Calculated properties

- Mn₂Sn (space group P6₃/mmc): r²SCAN energy of formation -0.01 eV per atom
- Pd₇Sn (space group Fm-3m): HSE06 (remark: doubtful: it includes the strain energy of another functional's geometry) energy of formation -0.39 eV per atom
- LiTmS₂ (space group R-3m): r²SCAN energy of formation -2.03 eV per atom
- cubic La₂O₃ (space group Ia-3): LDA energy of formation -3.70 eV per atom [experiment: La2O3 (hexagonal, P-3m1): formation enthalpy = -3.718 eV/atom (298.15 K)]
- KSnO(AsO₄) (space group Pna2₁): r²SCAN energy of formation -1.78 eV per atom
- CrF3 (space group R-3c): RPBE energy of formation -2.58 eV per atom [experiment: formation enthalpy = -277 kcal/mol, or -3 eV/atom (298 K)]
- Cs₃Ag₂HgF₉ (space group P-3m1): r²SCAN energy of formation -2.11 eV per atom
- Na₂La₁₄Ge₇Te₈ (space group R-3m): r²SCAN energy of formation -1.43 eV per atom
- BaSrScBiO₆ (space group R3): MACE-MPA-0 (machine-learned potential) energy of formation -2.56 eV per atom
- Mo₃TaSe₄Te₄ (space group Pm): rMS-RPBEl (remark: doubtful: it includes the strain energy of another functional's geometry) energy of formation -0.44 eV per atom
- BiSb₃S₄Te₂ (space group Pm): rVV10 energy of formation -0.25 eV per atom
- PbCu16Cd8Si7Te32 (space group P-42m): HSEsol energy of formation -0.28 eV per atom
- Co4Pt (space group I4/m): r²SCAN energy of formation -0.04 eV per atom
- Sr₂MgAg₃Sn₄ (space group P-4m2): r²SCAN energy of formation -0.41 eV per atom
- Tl3Cr2USe6 (space group C2/m): r²SCAN+rVV10 energy of formation -0.87 eV per atom
- ZrTiZn₄ (space group F-43m): rVV10 (remark: doubtful: it includes the strain energy of another functional's geometry) energy of formation -0.21 eV per atom
- Ti₄CrMoCo₂ (space group P4/mmm): r²SCAN energy of formation -0.21 eV per atom
- AgAuSn₆ (space group R-3): r²SCAN energy of formation 0.10 eV per atom
- RbMg4Bi3 (space group P4/mmm): PET-OMAD-S+D3(BJ) (machine-learned potential) energy of formation -0.36 eV per atom
- MoCoNi (space group Imm2): r²SCAN energy of formation 0.08 eV per atom
- La₅Ni₂Zn (space group I4/mcm): r²SCAN energy of formation -0.21 eV per atom
- Be₃ZnTe₃S (space group Imm2), ordered, space group Cm, 42% unlike pairs: LDA (remark: doubtful: it includes the strain energy of another functional's geometry) energy of formation -0.47 eV per atom
- SrCu₂In₂ (space group I4/mmm): r²SCAN+rVV10 energy of formation -0.25 eV per atom
- Y₃Sn₂ (space group P4/mbm): r²SCAN energy of formation -0.80 eV per atom